MgMo₃S₄ in P1̄, #2; r2SCAN + spin-orbit coupling (remark: The undoped crystal's own electrons and holes change the coefficient by 10 μV/K or more up to 10¹⁸ per cm³ at 900 K, and the second set's often at heavier doping and lower temperature too. Those values hang on the gap, and on giving electrons and holes the same relaxation time. r2SCAN usually makes a gap too narrow. HSE06 gives these bands a gap of 1.89 eV); undoped Seebeck coefficient along the best-conducting direction at 900 K -331 μV/K; S (undoped, second-best conducting axis, 900 K) -403 μV/K; thermopower S at 900 K (undoped, direction of third-highest electrical conductivity) -30 μV/K